Computed values

Calculations on TaMnRuSn [F-43m] with r2SCAN meta-GGA yield a maximum thickness-shear electromechanical coupling coefficient k² of 0.4 %, a max. e31,f (clamped film) of 0.55 C/m2 and a highest figure of merit for piezoelectric energy harvesting of 0.58 GPa. Calculations on orthorhombic Gd₇LuO₁₂ [I2₁2₁2₁] with r²SCAN and HSE06 yield a maximum thickness-shear electromechanical coupling coefficient k² of 0.0 %, a max. e31,f (clamped film) of 0.01 C/m2 and a highest figure of merit for piezoelectric energy harvesting of 0 GPa. With r2SCAN meta-GGA, we obtain for triclinic ordered CuIn₀.₅Al₀.₅SeS [P1] a maximum thickness-shear electromechanical coupling coefficient k² of 1.0 %, a max. e31,f (clamped film) of 0.18 C/m2 and a highest figure of merit for piezoelectric energy harvesting of 0.4 GPa. Calculations on LBO (LiB₃O₅) [Pna2₁] with r2SCAN meta-GGA yield a maximum thickness-shear electromechanical coupling coefficient k² of 4.7 %, a max. e31,f (clamped film) of 0.70 C/m2 and a highest figure of merit for piezoelectric energy harvesting of 9.0 GPa. With r²SCAN and HSE06, we obtain for orthorhombic CaFeOSe [Cmc2₁] a maximum thickness-shear electromechanical coupling coefficient k² of 2.4 %, a max. e31,f (clamped film) of 0.31 C/m2 and a highest figure of merit for piezoelectric energy harvesting of 1.1 GPa. Calculations on InSe3 [P1] with r²SCAN+rVV10 and r²SCAN yield a maximum thickness-shear electromechanical coupling coefficient k² of 6.7 %, a max. e31,f (clamped film) of 0.36 C/m2 and a highest figure of merit for piezoelectric energy harvesting of 1.4 GPa. With r2SCAN meta-GGA, we obtain for NbRhSn [F-43m] a maximum thickness-shear electromechanical coupling coefficient k² of 3.6 %, a max. e31,f (clamped film) of 1.02 C/m2 and a highest figure of merit for piezoelectric energy harvesting of 3.7 GPa. With r2SCAN meta-GGA, we obtain for Mg2AlTaN4 [Pmn21] a maximum thickness-shear electromechanical coupling coefficient k² of 15.3 %, a max. e31,f (clamped film) of 1.48 C/m2 and a highest figure of merit for piezoelectric energy harvesting of 20.1 GPa. With r²SCAN+U and HSE06, we obtain for trigonal CaInVF₆ [P312] a maximum thickness-shear electromechanical coupling coefficient k² of 24.5 %, a max. e31,f (clamped film) of 0.86 C/m2 and a highest figure of merit for piezoelectric energy harvesting of 8.1 GPa.